Ca2Ni4AlSn3 (P-4m2)
functional: r2SCAN
real permittivity ε′ at 633 nm: -4.4
dielectric loss factor ε″ at 633 nm wavelength: 12

SrAu5Al (I-4m2)
functional: r2SCAN
real permittivity ε′ at 633 nm: -7.6
dielectric loss factor ε″ at 633 nm wavelength: 20